Calculated properties

hybrid DFT (HSE06) predicts that ordered Ge₀.₂₅Si₀.₇₅C (space group Pmc2₁) has a volume of 11 A^3/atom.